Ta2TiC3 in P-3m1, neutral Ti-on-Ta antisite (site 1 of 2), 48-atom cell, from the pure elements by hybrid DFT (HSE06) (remark: doubtful: it includes the strain energy of another functional's geometry) => defect formation energy -0.94 eV
Ga₆InP₂As₅ in Imm2, #44, V(As) (q = 0) (site 1 of 5), 28-atom cell, from the pure elements by PET-OMat-S+D3(BJ) (machine-learned potential) => defect formation energy 2.14 eV
AlGa₅Sc₂ in Pbam, #55, Ga(Al) (q = 0), 32-atom cell, from the pure elements by r2SCAN+SOC (remark: doubtful: it includes the strain energy of another functional's geometry) => defect formation energy 0.00 eV
GaHf₃N in Cmcm, #63, Hᵢ (q = 0), 30-atom cell, from the pure elements by hybrid DFT (HSE06) (remark: doubtful: it includes the strain energy of another functional's geometry) => defect formation energy -0.51 eV